Calculated properties

Compound	Space group	Functional	Result
Ca8H	Fm-3m, #225	r2SCAN	unit cell volume (36 atoms) 1331 Å³
Cd4Se3S	P-43m	PET-OMat-S+D3(BJ) (machine-learned potential)	unit-cell volume 222.3 Å³; number of formula units Z 1
LaAu4ZnIn	I-4m2, #119	PBEsol	unit cell volume 273.0 Å³; number of formula units Z 2
HgZn3Se3S	Cm	r2SCAN+rVV10	cell volume V 368.8 Å³; number of formula units Z 2; volume per atom 23.05 Å³
CsAu2PS4	I222, #23	r2SCAN+rVV10	unit cell volume (Z = 2) 428.6 Å³
In3ScAl2N6	Cm, #8	PET-OMAD-S (machine-learned potential)	unit cell volume 323.3 Å³; number of atoms in the cell 24; volume per atom 13.47 Å³
Cs2SrCaBr6	Fm-3m	HSE06	unit-cell volume 1614 Å³; number of atoms in the cell 40
TiSnN2H2	P4mm, #99	LDA	volume of the conventional unit cell (Z = 1) 61.01 Å³
L11 CuNi	-	SevenNet-0 (machine-learned potential)	unit cell volume (hexagonal axes) 67.13 Å³; number of formula units Z 3; volume per atom 11.19 Å³
Cs2GeBrI5	I4mm, #107	PET-OMAD-S (machine-learned potential)	volume of the unit cell (18 atoms) 703.3 Å³
ZrSi2-type HfSi2	-	r2SCAN	cell volume V (12 atoms) 194.2 Å³
Ga2PAs	Pmn2_1, #31	PBEsol	unit cell volume 170.7 Å³; number of atoms in the cell 8; volume per atom 21.33 Å³
Ta4V4GaGe3	P2/m	r2SCAN+SOC	cell volume 180.1 Å³; number of formula units Z 1
InAl3O6	Cm, #8	SevenNet-l3i5+D3(BJ) (machine-learned potential)	unit cell volume (20 atoms) 213.3 Å³
NaLiSiO3	Pna21	r2SCAN	unit cell volume (Z = 4) 271.0 Å³
Ge2SnF8	C2/m, #12	rev-vdW-DF2	unit cell volume (Z = 2) 340.9 Å³
Hf2MoTc3	R-3m, #166	r2SCAN	volume of the unit cell (hexagonal axes, Z = 3) 306.2 Å³; volume per atom 17.01 Å³
InBSeF4	F-43m, #216	PBE	unit cell volume 405.4 Å³; number of formula units Z 4
C10H17BN4O5	P21	r2SCAN+rVV10	volume of the unit cell (74 atoms) 632.0 Å³
CdSc8In22TcS48	R3, #146	r2SCAN	unit cell volume (hexagonal axes) 5266 Å³; number of formula units Z 3
L1₁-ordered PtCu	-	CHGNet 0.3.0 (machine-learned potential)	unit cell volume (hexagonal axes) 84.06 Å³; number of atoms in the cell 6
MgTlInCl4	Cm	PET-OMat-S (machine-learned potential)	unit-cell volume 402.0 Å³; number of atoms in the cell 14
Ca2Co3Au	R-3m	PBEsol	cell volume V (hexagonal axes, Z = 3) 291.0 Å³
Na2TeF6	P312, #149	PBEsol	volume of the conventional unit cell (Z = 1) 138.2 Å³